Calculated properties

Zr6CI12 (space group R-3) by r2SCAN+rVV10 => electron mass (in the ab plane) 1.6 m_e, electron mass (along c) 2.7 m_e
barium cerium silver sulfide BaCeAgS3 (space group Cmcm) by r2SCAN+rVV10 => electron mass (along a) 0.74 m_e, electron mass (along b) 1.1 m_e, electron mass (along c) 1.5 m_e
strontium bismuth copper sulfide SrBiCuS3 (space group Cmcm) by r²SCAN => electron mass (along c) 0.15 m_e, electron mass (along a) 4.0 m_e, electron mass (along b) 6.9 m_e
Sr2ZnBiAs (space group P21/m) by r2SCAN+rVV10 => electron mass (along b) 0.32 m_e, electron mass (at 6° from the normal to the bc plane) 0.47 m_e, electron mass (at 6° from c) 0.95 m_e
thallium manganese chloride Tl3Mn2Cl7 (space group I4/mmm) by r2SCAN+U+rVV10 => electron mass (in the ab plane) 0.43 m_e
lithium aluminum bromide LiAlBr4 (space group P-42c) by r2SCAN+rVV10 => electron mass (in the ab plane) 0.42 m_e, electron mass (along c) 0.43 m_e
SbPF6 (space group Pm) by r2SCAN+rVV10 => electron mass (at 4° from the normal to the bc plane) 1.4 m_e, electron mass (along b) 4.0 m_e, electron mass (at 4° from c) 4.9 m_e
RbBePuSe3 (space group P21/m) by r2SCAN+rVV10 => electron mass (along b) 7.8 m_e
4H-SrMnO3 (space group P6_3/mmc) by r2SCAN+U => electron mass (in the ab plane) 3.5 m_e, electron mass (along c) 1.6 m_e
cesium manganese gold chloride Cs2MnAuCl6 (space group I4/mmm) by r2SCAN+U+rVV10 => electron mass (in the ab plane) 0.37 m_e, electron mass (along c) 36 m_e
C13H9MnNO5 (space group Imma) by r2SCAN+rVV10 => electron mass (along b) 2.6 m_e, electron mass (along c) 6.8 m_e, electron mass (along a) 11 m_e
cesium potassium bismuth phosphide Cs4K2BiP (space group P-6m2) by r2SCAN+rVV10 => electron mass (in the ab plane) 0.20 m_e, electron mass (along c) 0.19 m_e
KCrAs2OSe6 (space group C2) by r2SCAN+rVV10 => electron mass (along b) 0.65 m_e, electron mass (at 12° from the normal to the bc plane) 0.74 m_e, electron mass (at 12° from c) 1.1 m_e
calcium titanium oxide Ca3Ti2O7 (space group Pbcn) by r²SCAN => electron mass (along c) 0.62 m_e, electron mass (along b) 0.89 m_e, electron mass (along a) 26 m_e
strontium ruthenium osmium oxide SrRuOsO6 (space group P312) by r²SCAN => electron mass (in the ab plane) 13 m_e, electron mass (along c) 2.4 m_e
praseodymium molybdenum oxide Pr6MoO12 (space group R-3) by r²SCAN => electron mass (in the ab plane) 19 m_e, electron mass (along c) 5.5 m_e
cobalt oxide Co5O8 (space group C2) by r2SCAN+U => electron mass (along b) 2.5 m_e, electron mass (along a) 2.8 m_e, electron mass (normal to the ab plane) 15 m_e
Li2Pd(OH)6 (space group P-3) by r2SCAN+rVV10 => electron mass (in the ab plane) 2.1 m_e, electron mass (along c) 1.2 m_e
MgCdS2 (space group P1) by r²SCAN => electron mass (at 24° from [10−1]) 0.22 m_e, electron mass (at 13° from [1−11]) 0.23 m_e, electron mass (at 9° from [111]) 0.25 m_e
ZnGaCl4 (space group P-1) by r2SCAN+rVV10 => electron mass (at 17° from the normal to the bc plane) 0.71 m_e, electron mass (at 12° from b) 0.73 m_e, electron mass (normal to the ab plane) 19 m_e
CsCaTiBr6 (space group C2) by r2SCAN+U+rVV10 => electron mass (at 2° from the normal to the bc plane) 8.9 m_e, electron mass (along b) 24 m_e, electron mass (at 2° from c) 34 m_e
cesium potassium fluoride CsK5F6 (space group C2/m) by r²SCAN => electron mass (along b) 0.53 m_e, electron mass (across that direction) 0.52 m_e
mercury rhodium fluoride HgRhF6 (space group R-3) by r²SCAN => electron mass (in the ab plane) 27 m_e, electron mass (along c) 9.1 m_e
SrU(BO3)2 (space group R-3) by r2SCAN+U => electron mass (in the ab plane) 7.1 m_e, electron mass (along c) 38 m_e
ruthenium bromide RuBr4 (space group P2/m) by r2SCAN+rVV10 => electron mass (at 7° from [101]) 4.2 m_e, electron mass (along b) 8.3 m_e, electron mass (at 3° from [10−1]) 12 m_e
BaAl4Te7 (space group Pc) by r2SCAN+rVV10 => electron mass (at 3° from a) 0.17 m_e, electron mass (along b) 0.81 m_e, electron mass (at 3° from the normal to the ab plane) 1.1 m_e
potassium lanthanum neptunium sulfide K3La2NpS6 (space group C2/m) by r2SCAN+rVV10 => electron mass (at 11° from the normal to the bc plane) 0.67 m_e, electron mass (along b) 0.78 m_e, electron mass (at 11° from c) 0.79 m_e
BiCuOS (space group P4/nmm) by r²SCAN => electron mass (in the ab plane) 0.26 m_e, electron mass (along c) 1.2 m_e
Sm2CoMnO6 (space group P21/c) by r2SCAN+U => electron mass (at 2° from the normal to the ab plane) 1.6 m_e, electron mass (along b) 1.8 m_e, electron mass (at 2° from a) 3.1 m_e
TlMoBr5 (space group P-1) by r2SCAN+U+rVV10 => electron mass (at 2° from b) 0.37 m_e, electron mass (at 19° from [10−1]) 2.3 m_e, electron mass (at 13° from [1−11]) 4.3 m_e
lithium magnesium iridium oxide Li3Mg2IrO6 (space group C2/m) by r²SCAN => electron mass (along a) 2.0 m_e, electron mass (along b) 2.0 m_e
TeO2 (space group C2) by r²SCAN => electron mass (at 9° from the normal to the ab plane) 0.36 m_e, electron mass (at 9° from a) 2.8 m_e, electron mass (along b) 2.9 m_e